DFT results

## YMgCu4 (F-43m)
r²SCAN results
unit-cell volume: 368.4 Å³
number of atoms in the cell: 24

## BaSr2CaMg4Co4Sn8 (I4/mmm)
PBEsol results
unit-cell volume (40 atoms): 941.8 Å³
volume per atom: 23.54 Å³

## La4ZnAs4O (P-43m)
PBEsol results
unit-cell volume (10 atoms): 244.5 Å³

## KAgC2 (P42/mmc)
PBEsol results
unit-cell volume (Z = 2): 191.7 Å³
volume per atom: 23.96 Å³

## Ga6N5As (R32)
GFN1-xTB (tight binding) results
unit-cell volume (hexagonal axes): 587.4 Å³
number of atoms in the cell: 36

## CaCu6Ga12 (R-3m)
r²SCAN results
unit-cell volume (hexagonal axes, Z = 3): 923.4 Å³

## CuPtF6 (P-31c)
r²SCAN results
unit-cell volume: 190.4 Å³
number of formula units Z: 2

## IrPdSi2 (Pmn21)
PBEsol results
unit-cell volume (8 atoms): 114.3 Å³

## Zr2GeO6 (P21/c)
r²SCAN results
unit-cell volume: 391.7 Å³
number of atoms in the cell: 36
volume per atom: 10.88 Å³

## Ag2MoI4O14 (C2/c)
PBE results
unit-cell volume (84 atoms): 1321 Å³
volume per atom: 15.73 Å³

## BaTeO3 (P21)
r²SCAN results
unit-cell volume: 703.5 Å³
number of atoms in the cell: 30

## Cr2VO3(OH)3 (Cm)
r2SCAN+U+rVV10 results
unit-cell volume (24 atoms): 210.7 Å³

## La5Ru2 (C2/c)
r²SCAN results
unit-cell volume (28 atoms): 843.9 Å³

## alpha-Ti (P63/mmc)
EAM (force field) results
unit-cell volume: 35.74 Å³
number of atoms in the cell: 2

## Zr4C3N (R-3m)
r²SCAN results
unit-cell volume (hexagonal axes): 308.4 Å³
number of atoms in the cell: 24

## FeB (Cmcm)
PET-OMat-S (machine-learned potential) results
unit-cell volume: 63.74 Å³
number of atoms in the cell: 8
volume per atom: 7.967 Å³